LaTeF (P6$_{3}$mc) was studied in PET-MAD-S 1.6 (machine-learned potential), where its unit cell volume (6 atoms) equals 169.2 Å³.
Within SevenNet-0 (machine-learned potential), the cadmium zinc telluride CdZn$_{3}$Te$_{4}$ (Pm) is found to have a unit cell volume of 249.3 Å³ and a number of formula units Z of 1.
the zirconium tungsten niobium carbide ZrW$_{2}$NbC$_{4}$ (C2/m) was studied in GGA-PBEsol, where its unit cell volume equals 175.5 Å³ and its number of atoms in the cell equals 16.
L12 Fe3Al (Pm-3m) was studied in WC, where its unit cell volume (4 atoms) equals 46.86 Å³.
the Sr-Pt-Sn compound Sr$_{4}$Pt$_{5}$Sn$_{3}$ (Amm2) was studied in r²SCAN, where its unit cell volume (24 atoms) equals 535.7 Å³.
the Mg-Ga-Al compound Mg$_{2}$GaAl$_{2}$ (P2/m) was studied in GGA-PBEsol, where its unit cell volume equals 92.92 Å³, its number of formula units Z equals 1 and its volume per atom equals 18.58 Å³.
HfIrSi2 (Pmn21) was studied in GGA-PBEsol, where its unit cell volume (Z = 2) equals 119.7 Å³.
Within r2SCAN+rVV10, InAl3Se4 (R3m) is found to have a unit cell volume (hexagonal axes) of 1253 Å³ and a number of formula units Z of 6.
LiPbF3 (Pm-3m) was studied in GGA-PBE, where its unit cell volume equals 60.70 Å³, its number of formula units Z equals 1 and its volume per atom equals 12.14 Å³.
Within MACE-MPA-0 (machine-learned potential), Cd4As2S (P3m1) is found to have a unit cell volume (7 atoms) of 214.2 Å³.
Within r²SCAN, the manganese cobalt boride Mn$_{3}$CoB$_{4}$ (Imm2) is found to have a unit cell volume (16 atoms) of 132.5 Å³ and a volume per atom of 8.280 Å³.
the Ta-V compound TaV (Pm$\bar{3}$m) was studied in r2SCAN+rVV10, where its unit cell volume (Z = 1) equals 31.74 Å³.
Within r²SCAN, the sodium zinc arsenide NaZn$_{4}$As$_{3}$ (P4/mmm) is found to have a unit cell volume (8 atoms) of 165.7 Å³.
Within r²SCAN, TaCoSi (P42/mmc) is found to have a unit cell volume (Z = 2) of 90.42 Å³ and a volume per atom of 15.07 Å³.
Within GGA-PBEsol, the Rb-Au compound RbAu (Pm$\bar{3}$m) is found to have a unit cell volume of 65.12 Å³ and a number of atoms in the cell of 2.
Ti$_{2}$ScPbBa$_{2}$O$_{9}$ (P$\bar{3}$m1) was studied in mBEEF, where its unit cell volume (15 atoms) equals 199.6 Å³.